DFT results

According to r2SCAN+U shifted to the HSE06 gap, LiMo3O8 [C2/m] has a refractive index at long wavelengths of 2.21, an electronic permittivity of 4.89, a refractive index at 589 nm of 2.40, a birefringence at long wavelengths of 0.064, a birefringence at 589 nm of 0.158 and an onset of direct absorption at 1 per μm of 2.61 eV.
According to GW (G0W0@r2SCAN), SrCaNCl [P63mc] has a computed band gap of 3.66 eV.
According to r2SCAN+rVV10 with HSE06 band edges, an orthorhombic AgCu2PS4(110)/chalcopyrite MgGeP2(100) junction has a valence offset (film less substrate) of -0.33 eV and a conduction offset (film less substrate) of 0.07 eV.
At the r2SCAN+rVV10 level, C8H14N4O4S2Zn [C2/c, no. 15] shows a gap slope with pressure of -36.7 meV/GPa, a computed gap slope with log volume of 0.48 eV, a computed least direct gap slope with log volume of 0.34 eV and a hydrostatic bulk modulus of 13.1 GPa.
At the r2SCAN with HSE06 band edges level, an oxygen-on-arsenic substitution in Ta4Co5As5 [I-4, no. 82] (2c site at fractional coordinates (0, 0.5, 0.25), growth optimized for forming this defect) shows a formation energy with Fermi level in mid gap of 5.10 eV.
At the DFT-r2SCAN level, LaMg4Cu2 [Cmmm, no. 65] shows a formation energy of -0.10 eV/atom.
According to r2SCAN + spin-orbit coupling, valence-band holes in Cs3(NH3)4F3 [I-43d, no. 220] (remark: The holes are so heavy that they may hop rather than move in bands, which the calculation assumes) has a highest power factor over relaxation time (300 K) of 7.9 ×10¹⁰ W/(m K² s), a highest power factor over relaxation time (600 K) of 8.2 ×10¹⁰ W/(m K² s) and a highest power factor over relaxation time (900 K) of 6.9 ×10¹⁰ W/(m K² s).
According to DFT-r2SCAN, MgB2C2 [Cmce] has a magnetic moment of 0.00 μB/atom.
At the DFT-r2SCAN level, Y6CS5 [C2/m, no. 12] shows an elastic constant (C44) of 80.4 GPa, an elastic constant (C55) of 81.7 GPa, an elastic constant (C66) of 65.4 GPa, an elastic constant (C15) of -23.0 GPa, an elastic constant (C25) of 23.5 GPa and an elastic constant (C35) of 1.0 GPa.
At the DFT-r2SCAN level, K2GeO2S [C2/m] shows an energy above hull of 35 meV/atom, a cohesive energy of 4.01 eV/atom and a density of 2.76 g/cm³.
At the r2SCAN with HSE06 band edges level, a germanium-on-astatine antisite in GeAt4O12 [P-1, no. 2] (2i site at (0.01, 0.72, 0.33)) shows a transition level above valence band (+1/-1) of 0.74 eV, a transition level below conduction band (+1/-1) of 2.56 eV, a transition level above valence band (-1/-2) of 2.23 eV, a transition level below conduction band (-1/-2) of 1.08 eV, a transition level above valence band (-2/-3) of 2.33 eV and a transition level below conduction band (-2/-3) of 0.98 eV.
At the optB88-vdW level, PrFe4P12 [Im-3, no. 204] shows a bulk modulus of 149 GPa.